First-principles data

When a film of Gd3GaO6(110) on Si2N2O(110) is calculated with r2SCAN+rVV10, the work of separation per unit area is 2.25 J/m^2, the shortest film–substrate distance is 1.59 Å and the interfacial dipole energy is -2.24 eV.
When Bi3LiO4At2 (No. 38) is calculated with r2SCAN, the number of 6p electrons per astatine atom in filled states is 5.4 and the occupied At 6p band center relative to the valence band maximum is -1.77 eV.
We ran r2SCAN on a neutral vacant nickel site in Cu7Ni (No. 225) (Ni-rich) and found that its unrelaxed E_form is 1.27 eV and its net magnetic moment change Δμ is 0.0 μB.
When SnIn5Y2 (No. 55) is calculated with r2SCAN, the hyperbolic bandwidth is 0.00 eV and the average interband ε₂ between 800 and 2500 nm is 41.
We ran r2SCAN+rVV10 on PuCaLiCl6 (No. 163) and found that its energy offset ΔE to the next same-spin valence band is 0.00 eV and its absolute energy difference between the majority- and minority-spin VBMs is 2.30 eV.
When IrRhSr2 (No. 38) is calculated with r2SCAN (remark: metallic, and in good metals electrons carry most of the heat), the ratio of bulk to shear moduli (K/G) is 2.38, the longitudinal sound velocity is 3.56 km s⁻¹, the transverse acoustic velocity is 1.85 km s⁻¹, the Debye velocity is 2.07 km s⁻¹, the Debye temperature is 203 K and the minimum lattice thermal conductivity κ_min is 0.44 W m-1 K-1.
We ran r2SCAN+U on NiTb2BaO5 (No. 71) and found that its closest Ni–O contact distance is 1.89 Å, its closest Tb–O contact distance is 2.26 Å and its closest Ba–O contact distance is 2.89 Å.
We ran r2SCAN on In5Co2Y4 (No. 10) and found that its 4d-projected local density of states at the Fermi level per eV per yttrium atom is 0.56, its 3d-projected local density of states at the Fermi level per eV per cobalt atom is 0.51, its 5s-projected local density of states at the Fermi level per eV per indium atom is 0.034 and its 5p-projected local density of states at the Fermi level per eV per indium atom is 0.37.
We ran r2SCAN on scheelite CrCaO4 and found that its single-axis rms displacement u_rms (Ca, 298 K) is 0.091 Å, its single-axis rms displacement u_rms (Cr, 298 K) is 0.076 Å and its single-axis rms displacement u_rms (O, 298 K) is 0.100 Å.
We ran r2SCAN+SOC on Sn2Rh2Sr (No. 139) and found that its enthalpy of formation is -0.67 eV atom⁻¹.
We ran r2SCAN on Li4TlF7 (F-43m) and found that its vibrational contribution to the free energy at 50 K is 57 meV/atom, its vibrational contribution to the free energy at 100 K is 55 meV/atom, its vibrational contribution to the free energy at 200 K is 43 meV/atom, its vibrational contribution to the free energy at 298 K is 24 meV/atom, its vibrational contribution to the free energy at 600 K is -74 meV/atom and its vibrational contribution to the free energy at 1000 K is -261 meV/atom.
We ran AM05 on Z-phase CrTaN (No. 129) (+1.5% (001) biaxial strain) and found that its volume is 11.1 Å3/atom.
We ran r2SCAN with HSE06 band edges on Ti on Ge's site in Y4Ti3GeO14 (R-3m) (remark: further charges may be stable) and found that its zero-phonon line energy E_ZPL for capture of an electron by the defect with charge +3 is 3.69 eV, its relaxation energy for electron capture in charge state +3 is 1.08 eV, its mean energy of the phonons coupled to electron capture by a center of charge +3 is 86 meV, its Huang–Rhys factor (lower bound) for electron capture in the +3 charge state is 12.5, its classical ΔEb for nonradiative electron capture at charge +3 is 1.57 eV and its luminescence peak if a centre of charge +3 captures an electron radiatively is 2.61 eV.
When Nb2CuLaO7Cl (No. 123) is calculated with PBEsol, the magnetic moment per atom is 0.04 Bohr magnetons per atom.
We ran r2SCAN on AlY3Ge3 (No. 63) and found that its average net Bader charge per Y atom is 1.54 e, its average net Bader charge per Al atom is 0.48 e and its average net Bader charge per Ge atom is -1.70 e.
We ran r2SCAN+rVV10 on Pm-3m RuAl(110) on F-43m CdS(110) and found that its shortest film–substrate distance is 2.34 Å and its interfacial dipole energy is 0.303 eV.
When MgRuPdIn (F-43m) is calculated with PET-OMAD-S (machine-learned potential) (remark: without LO-TO splitting), the highest Γ-point phonon frequency is 277 1/cm.
We ran r2SCAN on Bi2Pd9Y (No. 123) and found that its 4d-projected local density of states at the Fermi level per eV per yttrium atom is 0.20, its 4d-projected local density of states at the Fermi level per eV per palladium atom is 0.24, its 6s-projected local density of states at the Fermi level per eV per bismuth atom is 0.030 and its 6p-projected local density of states at the Fermi level per eV per bismuth atom is 0.64.
When the β-AlGaO3/β-Al0.5In0.25Ga1.25O3 interface, pseudomorphic on β-Ga2O3(−201) is calculated with a dielectric-dependent hybrid+SOC, the conduction band offset of the second layer with respect to the first layer is -0.522 eV, the theoretical bandgap of the first layer is 6.054 eV and the theoretical bandgap of the second layer is 5.183 eV.
We ran r2SCAN on LaIrGaN (P4/nmm) and found that its wavelength of the dip in reflectivity is 660 nm and its dip reflectivity R_dip is 20 %.
When PtNbSe3Te (No. 8) is calculated with r2SCAN+D3(BJ), the enthalpy of formation is -0.55 eV atom⁻¹.
When MnCu2O4 (No. 141) is calculated with r2SCAN+U, the E_hull is 165 meV/atom and the mass per unit volume is 5.12 g/cm^3.
We ran HSE06 on ordered Cd0.8Hg0.2S0.8Te0.2 (No. 8) and found that its theoretical minimum direct band gap is 1.022 eV.
When Rh3LaBAs (No. 63) is calculated with r2SCAN, the unsigned quadrupole coupling constant (QCC) of B is 0.524 MHz, the highest ν_NQR(B) is 0.270 MHz, the electric field gradient Vzz at As is -11.1 ×10²¹ V/m², the EFG asymmetry (As) is 0.51, the unsigned quadrupole coupling constant (QCC) of As is 83.7 MHz and the highest ν_NQR(As) is 43.7 MHz.
When In5Ti2 (No. 127) is calculated with r2SCAN, the 298 K rms displacement ⟨u_c²⟩^(1/2) of titanium atoms is 0.081 Å, the u_rms of Ti perpendicular to c at 298 K is 0.077 Å, the 298 K rms displacement ⟨u_c²⟩^(1/2) of indium atoms is 0.088 Å and the u_rms of In perpendicular to c at 298 K is 0.090 Å.
When Sc2Hf2N3 (C2/m) is calculated with r2SCAN, the density of states at the Fermi level with spin-orbit coupling is 0.28 per eV per atom and the atomization energy per atom with SOC is 6.71 eV atom⁻¹.
When SnTi2PbSrO8 (No. 8) is calculated with HSE06, the frequency of the lowest Γ-point optical mode (negative values denote imaginary frequencies) is 68.27 1/cm.
When a neutral sulfur interstitial in ordered Mg0.4Zn0.6S (No. 44) (30-site supercell) is calculated with r2SCAN, the largest displacement of a host atom is 0.969 Å.
We ran r2SCAN on PtPdV2 (No. 65) and found that its magnetic moment per atom is 0.00 Bohr magnetons per atom.
We ran r2SCAN on Ni2MgCe2 (No. 127) and found that its ε2 at 0.5 eV excluding the intraband (Drude) term is 93, its ε2 at 0.75 eV excluding the intraband (Drude) term is 53, its ε2 at 1 eV excluding the intraband (Drude) term is 39, its ε2 at 1.25 eV excluding the intraband (Drude) term is 31, its ε2 at 1.5 eV excluding the intraband (Drude) term is 25 and its ε2 at 2 eV excluding the intraband (Drude) term is 21.
We ran r2SCAN on PbRh2Se4O12 (No. 1) and found that its theoretical energy gap is 1.71 eV.
When BaSr3Pd (Pm-3m) is calculated with r2SCAN, the number of 5p electrons per barium atom in filled states is 6.0, the Ba 5p-band center vs. EF (occupied states) is -14.93 eV, the number of 4d electrons per palladium atom in filled states is 9.8 and the Pd 4d-band center vs. EF (occupied states) is -2.81 eV.